Calculated properties

Q: What does r2SCAN give for Ba2ZnGa2 (C2/m)?
A: The energy above the convex hull is 50 meV/atom, the E_coh is 2.64 eV per atom, the total density of states (TDOS) at E_F is 0.69 per eV per atom, the unrenormalised electronic heat capacity coefficient is 8.15 mJ/(mol K²) and the theoretical density is 5.41 g/cm³.

Q: What does PET-MAD, harmonic, on a structure that the potential relaxed and DFT didn't give for SnY₂BaSe₆ (C2/m)?
A: The edge ratio ν_high/ν_low of the lowest-lying vibrational band gap predicted by an ML potential (1 for a gapless spectrum) is 1.1, the MLIP zero-point energy E_ZPE is 23.7 meV/atom and the vibrational contribution to the entropy at T = 298 K (ML potential) is 396 J/(mol K).

Task: estimate the PBEsol+DMFT result for Cu₂Ni (P-3m1) (uniaxial strain ε = +0.75% along [11-20]).
Answer: linear specific heat coefficient γ 7.443 mJ/(mol K²)

Q: What does r2SCAN, harmonic, at constant volume give for HgAgBa (P-6m2)?
A: The molar heat capacity at constant volume at 298 K (harmonic, r²SCAN) is 74.1 J/(mol K).

Task: estimate the PBEsol+DMFT result for GaZnRu₂Cr (P4/mmm) (1/1 superlattice).
Answer: linear specific heat coefficient γ 22.640 mJ/(mol K²)

Q: What does r2SCAN+rVV10 give for Rb3Pu3TaSe8 (R-3m)?
A: The energy above the convex hull is 77 meV/atom, the E_coh is 4.48 eV per atom, the total density of states (TDOS) at E_F is 0.47 per eV per atom, the unrenormalised electronic heat capacity coefficient is 16.5 mJ/(mol K²), the theoretical density is 6.21 g/cm³ and the formation energy with SOC is -1.558 eV per atom.

Task: estimate the PET-OMAD-S (machine-learned potential) result for Hf₂SnSiO₈ (Cmmm).
Answer: lowest zone-centre optic mode frequency (negative when imaginary) 74.67 cm-1, α_V/3 (300 K) 3.899 ppm/K, overall Grueneisen parameter (T = 300 K) 0.938, isobaric heat capacity C_p at room temperature 221.4 J/(mol K) and entropy (298.15 K) 210.0 J/(mol K)

Q: What does r2SCAN give for In₄SrBa₃ (P4/mmm)?
A: The energy above the convex hull is 41 meV/atom, the E_coh is 2.72 eV per atom, the total density of states (TDOS) at E_F is 0.11 per eV per atom, the unrenormalised electronic heat capacity coefficient is 2.16 mJ/(mol K²) and the theoretical density is 5.25 g/cm³.

Task: estimate the r2SCAN result for ScCa₃Se₄ (Cmmm).
Answer: energy above the convex hull 49 meV/atom, E_coh 4.70 eV per atom, total density of states (TDOS) at E_F 0.31 per eV per atom, unrenormalised electronic heat capacity coefficient 5.84 mJ/(mol K²) and theoretical density 4.10 g/cm³

Q: What does r2SCAN give for CuAgCa₂F₈ (P-1)?
A: The molar heat capacity at constant volume at 50 K is 49 J/(mol K), the molar heat capacity at constant volume at 100 K is 131 J/(mol K), the molar heat capacity at constant volume at 200 K is 224 J/(mol K), the molar heat capacity at constant volume at 298 K is 260 J/(mol K), the molar heat capacity at constant volume at 600 K is 288 J/(mol K) and the molar heat capacity at constant volume at 1000 K is 295 J/(mol K).

Task: estimate the r2SCAN result for Ni7GeSb2P2 (I4/mmm).
Answer: energy above the convex hull 87 meV/atom, E_coh 4.33 eV per atom, total density of states (TDOS) at E_F 0.41 per eV per atom, unrenormalised electronic heat capacity coefficient 11.5 mJ/(mol K²), theoretical density 7.56 g/cm³ and formation energy with SOC -0.302 eV per atom

Q: What does r2SCAN give for CuIrMg₂ (P4/mmm)?
A: The energy above the convex hull is 55 meV/atom, the E_coh is 3.85 eV per atom, the total density of states (TDOS) at E_F is 0.30 per eV per atom, the unrenormalised electronic heat capacity coefficient is 2.80 mJ/(mol K²), the theoretical density is 8.48 g/cm³ and the formation energy with SOC is -0.223 eV per atom.

Q: What does r2SCAN, harmonic, at constant volume give for MoW (Cmmm)?
A: The molar heat capacity at constant volume at 298 K (harmonic, r²SCAN) is 46.6 J/(mol K).

Q: What does PBEsol+DMFT give for CuPt₃Co₃ (Cm) (+6.75% [001]/[010] shear strain)?
A: The linear specific heat coefficient γ is 125.72 mJ/(mol K²).

Q: What does PBEsol+DMFT give for VZr₃C₄ (Cmmm) (with the lattice vectors of Zr₃TaC₄)?
A: The linear specific heat coefficient γ is 8.464 mJ/(mol K²).

Q: What does PBEsol+DMFT give for PbTi₅ (Cmmm)?
A: The linear specific heat coefficient γ is 21.870 mJ/(mol K²).